Computed values

| Formula | Symmetry | System | Theory | Result |
|---|---|---|---|---|
| VNiRuPt | Pmmm | - | r²SCAN | energy above hull 18 meV/atom; cohesive energy 5.67 eV/atom; states at Fermi level 0.61 per eV per atom; unenhanced Sommerfeld coefficient 5.72 mJ/(mol K²); density 12.84 g/cm³; formation energy with spin-orbit coupling -0.341 eV/atom |
| IrRu₅Nb₄ | No. 2 | - | r²SCAN | energy above hull 55 meV/atom; cohesive energy 6.73 eV/atom; states at Fermi level 0.58 per eV per atom; unenhanced Sommerfeld coefficient 13.7 mJ/(mol K²); density 11.5 g/cm³; formation energy with spin-orbit coupling -0.302 eV/atom |
| RuGe | No. 191 | on the lattice of FeGe | PBEsol+DMFT | electronic heat capacity coefficient γ 9.246 mJ/(mol K²) |
| Sn₂Pt₇Ba₃ | No. 166 | - | r²SCAN | energy above hull 75 meV/atom; cohesive energy 5.11 eV/atom; states at Fermi level 0.36 per eV per atom; unenhanced Sommerfeld coefficient 10.2 mJ/(mol K²); density 12.76 g/cm³; formation energy with spin-orbit coupling -0.705 eV/atom |
| AlCo₂Ge | No. 123 | on the lattice of Co2AlSi | PBEsol+DMFT | electronic heat capacity coefficient γ 20.896 mJ/(mol K²) |
| Zr₆C₃N₂ | No. 12 | - | r²SCAN | energy above hull 0.0 meV/atom; cohesive energy 7.41 eV/atom; states at Fermi level 0.30 per eV per atom; unenhanced Sommerfeld coefficient 7.7 mJ/(mol K²); density 6.65 g/cm³ |
| Hf₅Te₄ | No. 87 | - | r²SCAN | vibrational entropy (50 K) 51.3 J/(mol K); vibrational entropy (100 K) 147.6 J/(mol K); vibrational entropy (200 K) 282.6 J/(mol K); vibrational entropy (298 K) 368.1 J/(mol K); vibrational entropy (600 K) 522.0 J/(mol K); vibrational entropy (1000 K) 636.3 J/(mol K) |
| Pt₂Ti | No. 63 | - | r²SCAN | energy above hull 60 meV/atom; cohesive energy 6.28 eV/atom; states at Fermi level 0.82 per eV per atom; unenhanced Sommerfeld coefficient 5.79 mJ/(mol K²); density 15.72 g/cm³; formation energy with spin-orbit coupling -0.905 eV/atom |
| Ni₆NAsBi₂ | No. 225 | - | PBEsol+DMFT | electronic heat capacity coefficient γ 16.30 mJ/(mol K²) |
| BaMg4Zn2 | Cmmm | - | r²SCAN | energy above hull 22 meV/atom; cohesive energy 1.81 eV/atom; states at Fermi level 0.58 per eV per atom; unenhanced Sommerfeld coefficient 9.52 mJ/(mol K²); density 3.46 g/cm³ |
| MnNa₂Ge₂Se₆ | No. 140 | - | r²SCAN+rVV10 | vibrational entropy (50 K) 74 J/(mol K); vibrational entropy (100 K) 178 J/(mol K); vibrational entropy (200 K) 331 J/(mol K); vibrational entropy (298 K) 432 J/(mol K); vibrational entropy (600 K) 619 J/(mol K); vibrational entropy (1000 K) 758 J/(mol K) |
| PtPdTa₆ | No. 200 | +1.6% uniaxial strain along [111], other dimensions held | PBEsol+DMFT | electronic heat capacity coefficient γ 16.808 mJ/(mol K²) |
| HgNi₄Sb₁₂ | No. 204 | - | r²SCAN+rVV10, harmonic | ratio of the lowest phonon gap's upper edge to its lower (1 if there is no gap) by r2SCAN 1.15; zero-point energy by r2SCAN 23.9 meV per atom; vibrational entropy at 298 K by r2SCAN 680 J/(mol K) |
| HfY₃Rb₄S₈ | No. 166 | - | r²SCAN+rVV10 | energy above hull 35 meV/atom; cohesive energy 5.01 eV/atom; states at Fermi level 0.30 per eV per atom; unenhanced Sommerfeld coefficient 11.4 mJ/(mol K²); density 4.19 g/cm³; formation energy with spin-orbit coupling -2.035 eV/atom |
| SnHgS₃ | No. 36 | - | r²SCAN+rVV10, harmonic, at constant volume | harmonic heat capacity at 298 K by r2SCAN 115.0 J/(mol K) |
| Bi₃In₃Sr | No. 11 | - | r²SCAN+rVV10 | energy above hull 103 meV/atom; cohesive energy 2.75 eV/atom; states at Fermi level 0.42 per eV per atom; unenhanced Sommerfeld coefficient 6.86 mJ/(mol K²); density 8.04 g/cm³; formation energy with spin-orbit coupling -0.246 eV/atom |